Simulation summary

## HfMoCr₄ [F4̄3m, No. 216]
DFT-r2SCAN results
volume of the unit cell (Z = 4): 329.8 Å³

## MnAl₂ [Fddd, No. 70]
DFT-PBEsol results
volume of the unit cell: 314.6 Å³
number of formula units Z: 8

## W₄BTe [I4̄m2, No. 119]
DFT-PBE results
volume of the unit cell: 208.8 Å³
number of formula units Z: 2

## Tl₂CuVTe₄ [Fddd, No. 70]
r²SCAN+rVV10 results
volume of the unit cell (64 atoms): 2022 Å³

## In₂S₅ [Cc, No. 9]
r²SCAN+rVV10 results
volume of the unit cell (28 atoms): 661.1 Å³

## ZrTi₅N₆ [C2/m, No. 12]
SevenNet-0 (machine-learned potential) results
volume of the unit cell (Z = 2): 241.0 Å³
volume per atom: 10.04 Å³

## Hg₂SnSiAs₄ [I4̄, No. 82]
DFT-PBEsol results
volume of the unit cell: 414.6 Å³
number of formula units Z: 2

## TaVS5 [Amm2]
SevenNet-0 (machine-learned potential) results
volume of the unit cell (Z = 2): 329.0 Å³
volume per atom: 23.50 Å³

## CsK₂InCl₆ [R3, No. 146]
r²SCAN+rVV10+SOC results
volume of the unit cell (hexagonal axes, Z = 3): 1005 Å³

## SnSi₂O₆ [C2, No. 5]
rigid-ion Morse (force field) results
volume of the unit cell (18 atoms): 266.8 Å³

## TlGdI₄ [P1̄, No. 2]
r²SCAN+rVV10 results
volume of the unit cell (Z = 2): 472.7 Å³

## Sr₂Au₃Sn₄Bi [P4̄m2, No. 115]
DFT-r2SCAN results
volume of the unit cell: 271.7 Å³
number of atoms in the cell: 10

## Mn₃FeAl₄ [P4/mmm, No. 123]
DFT-r2SCAN results
volume of the unit cell: 108.9 Å³
number of formula units Z: 1

## SiSn [P63mc]
DFT-PBE results
volume of the unit cell: 111.3 Å³
number of formula units Z: 2
volume per atom: 27.83 Å³

## FeNi₆Pt₂ [C2/m, No. 12]
DFT-r2SCAN results
volume of the unit cell (Z = 2): 214.0 Å³
volume per atom: 11.89 Å³

## Rb2Hf2O5 [P4/mmm]
DFT-PBE results
volume of the unit cell (9 atoms): 151.2 Å³
volume per atom: 16.80 Å³